Computed values

PtCoO2 in R-3m, Sb substituting for Co, 1 in 7
functional: PBEsol
D(E) averaged from about 0.4 eV below to about 0.4 eV above E_F: 0.451 states/eV per atom

Ti3GaO (titanium gallium oxide) in Cmcm, (110) facet, 11.8 Å film
functional: MACE-MPA-0 (machine-learned potential)
surface energy per unit area: 1.86 J m⁻²

Mg-Ni-Ag compound Mg2NiAg3 in R-3m, on the lattice of Mg2NiCu3
functional: r²SCAN
calculated energy gap: 0.00 eV

MgRhIr2B (magnesium rhodium iridium boride) in P4/mmm
functional: r²SCAN
average partial charge on magnesium by Bader partitioning: 1.66 e
average partial charge on rhodium by Bader partitioning: -0.33 e
average partial charge on iridium by Bader partitioning: -0.69 e
average partial charge on boron by Bader partitioning: 0.06 e